When KNaO in P4/nmm, no. 129 (at 300 K) is calculated with r2SCAN, the median free path (heat carriers) is 1.9 nm, the median speed (heat carriers) is 2.5 km/s and the median lifetime (heat carriers) is 0.83 ps. We ran r2SCAN on the Al 2p core level of Co2Al5 in P63/mmc (reference: aluminium, in space group 225) and found that its binding energy from the Fermi level is 72.36 eV, its binding energy shift is -0.34 eV, its initial state part of the shift is -0.67 eV and its screening part of the shift is 0.33 eV. We ran r2SCAN+U on Zn2Mn(PO4)2 in P21/c and found that its bulk modulus is 79 GPa. When K2Mn3V2O8(OH)2 in C2/m, no. 12 is calculated with HSE06, the theoretical band gap is 3.30 eV. When Zr6Bi2As in P-62m, no. 189 is calculated with r2SCAN, the bulk modulus is 112 GPa. When interstitial hydrogen in AgCuInGaTe4 in I-4, no. 82 (in the growth that favours it most) is calculated with r2SCAN+rVV10 with HSE06 band edges, the formation energy with Fermi level at valence band top (charge +1) is 1.33 eV, the formation energy with Fermi level at valence band top (charge 0) is 2.35 eV and the formation energy with Fermi level at valence band top (charge -1) is 2.47 eV. In experiments on ZrO2 (phase not stated), the band gap is 5.8 eV (gate oxide). When zirconia in C2/m, no. 12 is calculated with r2SCAN, the theoretical band gap is 4.95 eV. We ran r2SCAN on Ba8Pd2Pt in C2/m, no. 12 and found that its states at the Fermi level per eV per atom of its element (Ba 5d) is 0.72, its states at the Fermi level per eV per atom of its element (Pd 4d) is 0.058 and its states at the Fermi level per eV per atom of its element (Pt 5d) is 0.041. We ran r2SCAN on Y3Au3Sb4 in I-43d, no. 220 and found that its mean Bader basin volume (Y) is 16.2 Å³, its mean Bader basin volume (Au) is 25.6 Å³ and its mean Bader basin volume (Sb) is 29.5 Å³. When Fe4Rh in C2/m, no. 12 is calculated with r2SCAN, the absorption of a small sphere in water (400 to 700 nm) is 14 μm²/μm³ and the absorption of a small sphere in water (700 to 1350 nm) is 4.7 μm²/μm³. When C7H6AuCl3N2 in Cc, no. 9 is calculated with r2SCAN+rVV10, the hole mass (at 2° from c) is 2.5 m_e, the hole mass (along b) is 19 m_e and the hole mass (at 2° from the normal to the bc plane) is 37 m_e. We ran r2SCAN on TaAs2 in C2/m and found that its energy of formation is -0.54 eV/atom. We ran r2SCAN+rVV10 on Sn2VO4F in P21/c and found that its volume is 13.3 Å³/atom. When Ba4In2N in I41/amd, no. 141 is calculated with r2SCAN, the log moment slope with log volume is 0.23 and the hydrostatic bulk modulus is 27.9 GPa. When non-crystalline Zn0.63In0.37O1.185 is calculated with r2SCAN+rVV10 (remark: a learned potential made the glass; this method failed its lab check; its conductivities tend to be low), the Allen-Feldman thermal conductivity (100 K) is 0.451 W/(m K), the Allen-Feldman thermal conductivity (150 K) is 0.574 W/(m K), the Allen-Feldman thermal conductivity (200 K) is 0.656 W/(m K), the Allen-Feldman thermal conductivity (250 K) is 0.710 W/(m K), the Allen-Feldman thermal conductivity (400 K) is 0.791 W/(m K) and the Allen-Feldman thermal conductivity (500 K) is 0.815 W/(m K). When Ba2BiIrO6 in P-1, no. 2 is calculated with r2SCAN, the field gradient Vzz (Ba) is -1.50 ×10²¹ V/m², the field gradient's asymmetry (Ba) is 0.45, the quadrupole coupling size (Ba) is 8.55 MHz, the highest NQR line (Ba) is 4.42 MHz and the field gradient Vzz (Bi) is 2.49 ×10²¹ V/m². When Cu2InGaTe2Se2 in Fmm2, no. 42 is calculated with PBEsol, the lowest optical phonon at the zone centre (negative if imaginary) is 49.47 cm⁻¹. We ran r2SCAN on Sc2ZrAg in P4/mmm and found that its reflectance (450 nm) is 52 %, its reflectance (550 nm) is 57 %, its reflectance (633 nm) is 59 % and its reflectance (650 nm) is 59 %. When Mg2HgCdTe4 in Pmn21, no. 31 is calculated with r2SCAN+rVV10, the net moment is 0.00 μB/atom. We ran r2SCAN+rVV10 on USbS4 in C2/m, no. 12 and found that its hole mass (at 13° from c) is 0.48 m_e, its hole mass (along b) is 1.0 m_e and its hole mass (at 13° from the normal to the bc plane) is 2.3 m_e. We ran r2SCAN on a neutral hydrogen interstitial in NaAcFeH6 in P3m1, no. 156 (27-atom cell) and found that its net spin moment of the cell is 1 μB and its largest spin moment on one atom is 0.375 μB. When C6H14Cl6N2Pt in R-3m is calculated with r2SCAN+rVV10, the volume is 10.9 Å³/atom. We ran r2SCAN on a dilute As solute in Co2AlSi2 in P-3m1 (remark: it replaces Si; with a chemical potential of -0.2 eV for the replaced atom) and found that its heat of solution from its element is 0.83 eV. When CB electrons in AuSn2As3 in Cc, no. 9 is calculated with r2SCAN + SOC (remark: The undoped crystal's own electrons and holes change the coefficient by 10 μV/K or more up to 10²⁰ per cm³ at 300 K, up to 10²⁰ at 600 K and up to 10²⁰ at 900 K, and the second set's often at heavier doping and lower temperature too. Those values hang on the overlap, and on giving electrons and holes the same relaxation time. r2SCAN can close a real gap. HSE06 gives these bands no gap), the highest power factor over relaxation time (300 K) is 10 ×10¹⁰ W/(m K² s), the highest power factor over relaxation time (600 K) is 31 ×10¹⁰ W/(m K² s) and the highest power factor over relaxation time (900 K) is 50 ×10¹⁰ W/(m K² s).